DFT results

monoclinic La3Pt4In7 in C2/m, No. 12, (100) slab
functional: DFT-r2SCAN
remark: on (100), with the saddle 0.69 eV below the gas
activation barrier Ea for dissociative adsorption of H2O(g) calculated with the r2SCAN functional: 0.00 eV

orthorhombic CaCu2Si in Pnma, No. 62, (110) slab
functional: DFT-r2SCAN
remark: on (110), with the saddle 0.47 eV below the gas
activation barrier Ea for dissociative adsorption of H2O(g) calculated with the r2SCAN functional: 0.00 eV